{"formula": "alpha-Bi₂Mg₃", "sg": "No. 164", "case": "p-type carriers", "xc": "HSE06+SOC", "300 K Seebeck coefficient when doped to 1e+18 carriers per cubic centimeter [μV/K]": -35, "300 K Seebeck coefficient when doped to 1e+19 carriers per cubic centimeter [μV/K]": -35, "300 K Seebeck coefficient when doped to 1e+20 carriers per cubic centimeter [μV/K]": -31, "300 K Seebeck coefficient when doped to 1e+21 carriers per cubic centimeter [μV/K]": 22}
{"formula": "ThCr2Si2-type Co₂LaP₂ (001) surface", "xc": "r²SCAN", "surface energy per unit area [J/m^2]": 1.2}
{"formula": "LaSnO", "sg": "P4/nmm", "xc": "r²SCAN", "electron-phonon resistivity at 300 K [μΩ-cm]": 45}
{"formula": "Bi₆GeTe₁₀", "sg": "No. 166", "xc": "r2SCAN+rVV10", "4s-projected electron count per Ge site in the occupied bands": 1.9, "centroid of the occupied Ge 4s PDOS (E_VBM = 0) [eV]": -7.17, "4p-projected electron count per Ge site in the occupied bands": 2.1, "6s-projected electron count per Bi site in the occupied bands": 2.0, "centroid of the occupied Bi 6s PDOS (E_VBM = 0) [eV]": -10.90, "6p-projected electron count per Bi site in the occupied bands": 2.6}